DFT results

Crystal; Space group; Theory; Result
rock-salt AgF; Fm-3m; DFT-PBEsol; unit cell volume (Z = 4) 116.8 Å³
CaMg2Sb2; P-3m1; DFT-PBE; "volume of the conventional unit cell 144.3 Å³; number of formula units Z 1; volume per atom 28.87 Å³"
Lu2Ge2O7; P41212; DFT-r2SCAN; cell volume V (44 atoms) 553.5 Å³
ScZrGe4; F-43m; r²SCAN+SOC; cell volume (24 atoms) 444.7 Å³
CdGe2O5; C2/c; DFT-PBEsol; "unit-cell volume 363.5 Å³; number of formula units Z 4; volume per atom 11.36 Å³"
Hg7Se5Te2; R3m; DFT-r2SCAN; "volume of the unit cell (hexagonal axes) 1316 Å³; number of atoms in the cell 42"
PbSnHf2O6; P4/mmm; DFT-PBEsol; "unit cell volume 137.9 Å³; number of formula units Z 1"
Ta6AlSiC4; P-6m2; PET-OMAD-S (machine-learned potential); unit cell volume (Z = 1) 154.2 Å³
Tl2VCl4; I4/mmm; r²SCAN+U+rVV10; "volume of the unit cell 378.3 Å³; number of formula units Z 2"
Al3S2; R-3m; DFT-PBEsol; "cell volume V (hexagonal axes, Z = 3) 251.3 Å³; volume per atom 16.75 Å³"
BaSrNiSbO6; F-43m; SCAN; "unit cell volume (40 atoms) 495.7 Å³; volume per atom 12.39 Å³"
chalcopyrite CdGeP2; I-42d; DFT-r2SCAN; "unit cell volume 359.5 Å³; number of atoms in the cell 16"